Simulation summary

When the Ga_Zn defect in a sheet of SSeSnZn (1/9 substitution) is calculated with DFT (PBEsol) (remark: doubtful: the cell isn't fully relaxed), the cell spin magnetic moment is 0.991 μ_B and the largest local spin magnetic moment μ_spin is 0.057 μ_B.
When Al2Br8CsIn (R-3) is calculated with r²SCAN+rVV10, the distance to the convex hull is 8 meV per atom, the E_coh per atom is 3.27 eV atom⁻¹ and the mass density is 3.74 g/cm3.
When Cl3CsZn (C2/m) is calculated with r²SCAN+rVV10, the density-of-states mass of conduction electrons is 0.45 m₀, the CB effective density of states at 300 K is 7.5e+18 cm⁻³, the energy difference between the first and second conduction bands is 1.18 eV, the m_h* is 2.4 m₀, the m_dh* is 3.3 m₀ and the N_V (300 K) is 1.5e+20 cm⁻³.
When Hf4N6Y (Cmcm) is calculated with r2SCAN meta-GGA, the total DOS at the Fermi energy calculated with SOC is 0.10 per eV per atom and the SOC-corrected cohesive energy is 7.14 eV atom⁻¹.
We ran HSE06+SOC on Ag2CdSiTe4 (I-42m) and found that its undoped electrical conductivity over relaxation time at 600 K is 0.00036 ×10¹⁸ per Ω m s and its undoped electrical conductivity over relaxation time at 900 K is 0.014 ×10¹⁸ per Ω m s.
We ran HSE06 hybrid DFT on Ag3CrO6 (Cmc21) and found that its highest Ag on-site moment magnitude within atom-centered spheres is 0.28 μ_B, its highest Cr on-site moment magnitude within atom-centered spheres is 0.18 μ_B and its highest O on-site moment magnitude within atom-centered spheres is 0.12 μ_B.
When γ′-Co3Ti (biaxial ε_∥ = -2.4%, (110) plane) is calculated with r2SCAN meta-GGA (remark: doubtful), the lowest Γ-point phonon frequency excluding acoustic modes (imaginary reported as negative) is 184.7 cm⁻¹.
We ran r2SCAN meta-GGA on Y3TcO7 (C2221) and found that its Neel temperature is 41 K and its lowest magnon propagation speed is 4.4 km s⁻¹.